Calculated properties

Calculations on SrCa2Cd (Cmcm, No. 63) with PBEsol yield an atomic volume of 37.2 Å³/atom.